DFT results

- WCrRh<sub>6</sub> (P4/mmm): r²SCAN reflectance (450 nm) 66 %, reflectance (550 nm) 69 %, reflectance (633 nm) 68 %, reflectance (650 nm) 67 %
- Ca<sub>2</sub>Pd<sub>4</sub>AuSn<sub>3</sub> (P-4m2): r²SCAN reflectance (450 nm) 46 %, reflectance (550 nm) 59 %, reflectance (633 nm) 70 %, reflectance (650 nm) 71 %
- ZrGaAl (P-6m2): r²SCAN reflectance (450 nm) 46 %, reflectance (550 nm) 49 %, reflectance (633 nm) 48 %, reflectance (650 nm) 48 %
- Zr3NiGe3 (C2/m): r²SCAN reflectance (450 nm) 45 %, reflectance (550 nm) 48 %, reflectance (633 nm) 49 %, reflectance (650 nm) 50 %
- ZrNiIrZn (I-4m2): r²SCAN reflectance (450 nm) 48 %, reflectance (550 nm) 52 %, reflectance (633 nm) 55 %, reflectance (650 nm) 56 %
- Mo<sub>3</sub>S<sub>3</sub>Br (R-3): r²SCAN reflectance (450 nm) 41 %, reflectance (550 nm) 39 %, reflectance (633 nm) 42 %, reflectance (650 nm) 42 %
- Y<sub>3</sub>AgIn<sub>5</sub> (P-62m): r²SCAN reflectance (450 nm) 56 %, reflectance (550 nm) 51 %, reflectance (633 nm) 52 %, reflectance (650 nm) 53 %
- Ti3Nb3Ge2Si (P-62m): r²SCAN reflectance (450 nm) 41 %, reflectance (550 nm) 61 %, reflectance (633 nm) 64 %, reflectance (650 nm) 64 %
- MgBi<sub>2</sub> (C2/m): r²SCAN+rVV10 reflectance (450 nm) 59 %, reflectance (550 nm) 61 %, reflectance (633 nm) 61 %, reflectance (650 nm) 62 %
- MgRh<sub>2</sub>Ga<sub>4</sub> (P4<sub>2</sub>/mnm): r²SCAN reflectance (450 nm) 52 %, reflectance (550 nm) 47 %, reflectance (633 nm) 46 %, reflectance (650 nm) 46 %
- MoRu<sub>7</sub> (P-6m2): r²SCAN reflectance (450 nm) 70 %, reflectance (550 nm) 69 %, reflectance (633 nm) 68 %, reflectance (650 nm) 68 %
- Ni<sub>2</sub>InGa (P6<sub>3</sub>/mmc): r²SCAN reflectance (450 nm) 42 %, reflectance (550 nm) 49 %, reflectance (633 nm) 47 %, reflectance (650 nm) 47 %
- Ag5Br4F2 (C2/m): r²SCAN+rVV10 reflectance (450 nm) 13 %, reflectance (550 nm) 10 %, reflectance (633 nm) 8 %, reflectance (650 nm) 8 %
- Ta4Mn3Fe (Pmmm): r²SCAN reflectance (450 nm) 59 %, reflectance (550 nm) 58 %, reflectance (633 nm) 57 %, reflectance (650 nm) 57 %
- Ni3IrTe8 (C2/m): r²SCAN+rVV10 reflectance (450 nm) 52 %, reflectance (550 nm) 58 %, reflectance (633 nm) 61 %, reflectance (650 nm) 62 %
- HfNbAl<sub>2</sub> (P4/mmm): r²SCAN reflectance (450 nm) 46 %, reflectance (550 nm) 46 %, reflectance (633 nm) 56 %, reflectance (650 nm) 58 %
- La<sub>2</sub>Ir<sub>4</sub>SnGe<sub>3</sub> (P-4m2): r²SCAN reflectance (450 nm) 42 %, reflectance (550 nm) 49 %, reflectance (633 nm) 49 %, reflectance (650 nm) 50 %
- Sr<sub>2</sub>CuAgN (P4/mmm): r²SCAN reflectance (450 nm) 42 %, reflectance (550 nm) 42 %, reflectance (633 nm) 36 %, reflectance (650 nm) 35 %
- Ca4PdIn (C2/c): r²SCAN reflectance (450 nm) 57 %, reflectance (550 nm) 64 %, reflectance (633 nm) 67 %, reflectance (650 nm) 67 %
- Zr<sub>3</sub>Fe<sub>2</sub>Zn<sub>3</sub> (P-62m): r²SCAN reflectance (450 nm) 57 %, reflectance (550 nm) 53 %, reflectance (633 nm) 59 %, reflectance (650 nm) 60 %
- Sr<sub>2</sub>IrPtN (P4/mmm): r²SCAN reflectance (450 nm) 53 %, reflectance (550 nm) 49 %, reflectance (633 nm) 51 %, reflectance (650 nm) 52 %
- V<sub>4</sub>ZnInC<sub>2</sub> (P-6m2): r²SCAN reflectance (450 nm) 51 %, reflectance (550 nm) 52 %, reflectance (633 nm) 54 %, reflectance (650 nm) 52 %
- CaAgAl<sub>6</sub> (P4/mmm): r²SCAN reflectance (450 nm) 67 %, reflectance (550 nm) 63 %, reflectance (633 nm) 59 %, reflectance (650 nm) 58 %
- Hf<sub>2</sub>FeZn (P4/mmm): r²SCAN reflectance (450 nm) 48 %, reflectance (550 nm) 44 %, reflectance (633 nm) 46 %, reflectance (650 nm) 46 %